First-principles data

We ran r2SCAN+rVV10 with HSE06 band edges on a Cl dopant on a S site in TlI-type SnS (remark: By its imaginary polar vibration the perfect crystal would distort at 0 K, and these numbers are for the undistorted form) and found that its transition level above valence band (+1/0) is 0.56 eV and its transition level below conduction band (+1/0) is 0.00 eV.
When ScNiCuSi₂ (No. 119) is calculated with r²SCAN, the absorption of a small sphere in water (400 to 700 nm) is 16 μm²/μm³ and the absorption of a small sphere in water (700 to 1350 nm) is 8.0 μm²/μm³.
We ran r²SCAN on MgHfRhIn (No. 99) and found that its field gradient Vzz (Mg) is 0.45 ×10²¹ V/m², its field gradient's asymmetry (Mg) is 0.00, its quadrupole coupling size (Mg) is 2.19 MHz, its highest NQR line (Mg) is 0.656 MHz, its field gradient Vzz (Hf) is 10.3 ×10²¹ V/m² and its field gradient's asymmetry (Hf) is 0.00.
When F-43m InAs (100)/I4/mcm SrS₂ (001) is calculated with r2SCAN+rVV10, the work of separation is 1.86 J/m², the shortest distance across is 2.31 Å and the interface dipole is -0.22 eV.